Calculated properties

Mn on Pt's site in BaLa2PtO5 (space group P4/mbm) was studied in r²SCAN with HSE06 band edges, where its unpaired-electron count n_unp at a net charge of +1 equals 4 and its unpaired-electron count n_unp at a net charge of 0 equals 3.
O vacancy in tetragonal BaTiO3 (space group P4mm) (site 1b at 0.5 0.5 0.04) was studied in r²SCAN with HSE06 band edges (remark: further charges may be stable; By its imaginary polar vibration the perfect crystal would distort at 0 K, and these numbers are for the undistorted form), where its unpaired-electron count n_unp at a net charge of +2 equals 0.00 and its unpaired-electron count n_unp at a net charge of +1 equals 1.